DFT results

formula	space group	theory	result
CrB-type zirconium monosilicide	-	DFT-r2SCAN	cell volume V 140.9 Å³; number of formula units Z 4
MgCdZn5Se7	R3m	PBEsol+U	unit cell volume (hexagonal axes) 970.8 Å³; number of atoms in the cell 42
TmBiTe3	P21/m	r2SCAN+D4	cell volume V 349.9 Å³; number of atoms in the cell 10
Ag3PuI2Cl6	C2/m	r2SCAN+U	cell volume (Z = 2) 692.9 Å³